First-principles data

Ti5ZnSb3 (P63/mcm); DFT (r2SCAN); formation energy: -0.58 eV/atom